Computed values

Within DFT-r2SCAN, Ag2P2Si (space group I-42d, tetragonal) (remark: signs depend on the cell's orientation) is found to have a piezoelectric strain coefficient (d14) of -1.5 pC/N and a piezoelectric strain coefficient (d36) of -10.0 pC/N.

Within r²SCAN+rVV10, glassy Se0.7Ge0.18Te0.12 (remark: a learned potential made the glass) is found to have a density of 4.42 g/cm³.